With DFT-r2SCAN, we obtain for Sn3Pd4CaSr2 (space group No. 115) a plasma energy ħω_p of 3.64 eV, a √⟨v_F²⟩ of 4.58 ×10⁵ m/s, a ρ0 × λ of 18.1 ×10⁻¹⁶ Ω m², a minimum plasma frequency of 2.67 eV, a maximum plasma frequency of 4.04 eV and a resistivity scaling figure of merit ρλ for the best axis of 14.6 ×10⁻¹⁶ Ω m².
Calculations on NiSr4 (space group No. 64) with r²SCAN+rVV10 yield a plasma energy ħω_p of 1.85 eV, a √⟨v_F²⟩ of 2.98 ×10⁵ m/s, a ρ0 × λ of 46.1 ×10⁻¹⁶ Ω m², a minimum plasma frequency of 1.60 eV, a maximum plasma frequency of 2.11 eV and a resistivity scaling figure of merit ρλ for the best axis of 36.2 ×10⁻¹⁶ Ω m².
Calculations on Ir8Rh2Fe (space group No. 12) with DFT-r2SCAN yield a plasma energy ħω_p of 3.37 eV, a √⟨v_F²⟩ of 2.49 ×10⁵ m/s, a ρ0 × λ of 11.9 ×10⁻¹⁶ Ω m², a minimum plasma frequency of 3.03 eV, a maximum plasma frequency of 3.53 eV and a resistivity scaling figure of merit ρλ for the best axis of 10.7 ×10⁻¹⁶ Ω m².
Calculations on Ca2Rh5Ge4 (space group Fmmm) with DFT-r2SCAN yield a plasma energy ħω_p of 3.88 eV, a √⟨v_F²⟩ of 4.81 ×10⁵ m/s, a ρ0 × λ of 17.6 ×10⁻¹⁶ Ω m², a minimum plasma frequency of 2.00 eV, a maximum plasma frequency of 5.77 eV and a resistivity scaling figure of merit ρλ for the best axis of 8.77 ×10⁻¹⁶ Ω m².
Calculations on Sn3PdRh2Mg3 (space group No. 189) with DFT-r2SCAN yield a plasma energy ħω_p of 3.91 eV, a √⟨v_F²⟩ of 7.17 ×10⁵ m/s, a ρ0 × λ of 25.4 ×10⁻¹⁶ Ω m², a minimum plasma frequency of 3.31 eV, a maximum plasma frequency of 4.18 eV and a resistivity scaling figure of merit ρλ for the best axis of 23.7 ×10⁻¹⁶ Ω m².
With r²SCAN+rVV10, we obtain for La6Sb2TeS3 (space group No. 12) a plasma energy ħω_p of 2.71 eV, a √⟨v_F²⟩ of 4.36 ×10⁵ m/s, a ρ0 × λ of 30.6 ×10⁻¹⁶ Ω m², a minimum plasma frequency of 2.64 eV, a maximum plasma frequency of 2.78 eV and a resistivity scaling figure of merit ρλ for the best axis of 29.5 ×10⁻¹⁶ Ω m².
With DFT-r2SCAN, we obtain for Pt2MgY (space group No. 123) a plasma energy ħω_p of 6.24 eV, a √⟨v_F²⟩ of 9.46 ×10⁵ m/s, a ρ0 × λ of 12.4 ×10⁻¹⁶ Ω m², a minimum plasma frequency of 5.99 eV, a maximum plasma frequency of 6.70 eV and a resistivity scaling figure of merit ρλ for the best axis of 10.4 ×10⁻¹⁶ Ω m².
Calculations on Bi5AuBa2 (space group No. 107) with r²SCAN+rVV10 yield a plasma energy ħω_p of 4.52 eV, a √⟨v_F²⟩ of 7.47 ×10⁵ m/s, a ρ0 × λ of 19.1 ×10⁻¹⁶ Ω m², a minimum plasma frequency of 3.31 eV, a maximum plasma frequency of 5.02 eV and a resistivity scaling figure of merit ρλ for the best axis of 15.7 ×10⁻¹⁶ Ω m².